Formula & Space group & Functional & Result \\
\hline
C$_6$H$_5$ON$_2$Cl & P2$_1$/c & r2SCAN+rVV10 & volume of the conventional unit cell (60 atoms) 629.4 Å³ \\
ZrPtPdMg & F$\bar{4}$3m & HSE06 & unit-cell volume (Z = 4) 275.4 Å³; volume per atom 17.21 Å³ \\
TiVIn & I4mm & PET-OMat-S (machine-learned potential) & unit cell volume 105.6 Å³; number of atoms in the cell 6; volume per atom 17.60 Å³ \\
CoRu$_2$Pd$_3$ & R32 & GGA-PBEsol & unit cell volume (hexagonal axes) 243.3 Å³; number of atoms in the cell 18 \\
Ti$_2$WCo$_3$Al$_3$ & Amm2 & GGA-PBEsol & cell volume 243.2 Å³; number of formula units Z 2 \\
YB$_4$ & P4/mbm & rev-vdW-DF2 & conventional cell volume 201.4 Å³; number of atoms in the cell 20; volume per atom 10.07 Å³ \\
Sc$_6$Zr$_3$SO$_2$ & C2/m & r2SCAN+D3(BJ) & unit cell volume (Z = 2) 448.9 Å³; volume per atom 18.70 Å³ \\
K$_2$NaNb$_3$O$_9$ & P3m1 & MACE-MPA-0 (machine-learned potential) & unit cell volume 202.7 Å³; number of atoms in the cell 15; volume per atom 13.52 Å³ \\
CoSi & Pnma & HISS & conventional cell volume (Z = 4) 87.21 Å³ \\
FeRuRhGe & F-43m & r²SCAN & cell volume (16 atoms) 215.7 Å³; volume per atom 13.48 Å³ \\
CuNb & Pm$\bar{3}$m & WC & volume of the unit cell (Z = 1) 29.60 Å³ \\
Sr$_2$Sb & I4/mmm & r²SCAN & unit cell volume (12 atoms) 453.1 Å³ \\
Y$_4$Ir$_7$Ge$_6$ & Im$\bar{3}$m & r²SCAN & cell volume 584.1 Å³; number of formula units Z 2 \\
Ti$_4$Cr$_2$SiC$_5$ & P6$_3$/mmc & r²SCAN & unit cell volume (Z = 2) 252.7 Å³ \\
Mo$_3$Pt$_2$N & P4$_1$32 & r²SCAN & volume of the unit cell 321.6 Å³; number of formula units Z 4 \\
HfSnSe$_4$ & P$\bar{3}$m1 & PBE+D3(BJ) & volume of the conventional unit cell (6 atoms) 150.2 Å³ \\
Hf$_2$NbPt & Fm$\bar{3}$m & MACE-MPA-0 (machine-learned potential) & unit-cell volume (16 atoms) 297.0 Å³ \\
Pb$_2$MgSnTe$_4$ & R$\bar{3}$m & GGA-PBEsol & volume of the conventional unit cell (hexagonal axes, Z = 3) 743.2 Å³ \\
Mn$_2$Cr$_2$Ta$_2$O$_9$ & C2/c & PBE+U & conventional cell volume 736.8 Å³; number of formula units Z 4 \\
In2SbAs & P-4m2 & r2SCAN+D3(BJ) & volume of the conventional unit cell 125.3 Å³; number of formula units Z 1 \\
C$_4$N$_4$Se & C2/c & r2SCAN+D4 & volume of the conventional unit cell 605.5 Å³; number of atoms in the cell 36; volume per atom 16.82 Å³ \\
rhombohedral LiNbO$_3$ & R3c & r²SCAN & cell volume (hexagonal axes) 317.4 Å³; number of formula units Z 6; volume per atom 10.58 Å³ \\
cementite (Fe3C) & Pnma & LDA & volume of the conventional unit cell 134.4 Å³; number of atoms in the cell 16 \\
RuSi$_2$ & P6/mmm & GGA-PBEsol & unit cell volume 39.35 Å³; number of atoms in the cell 3 \\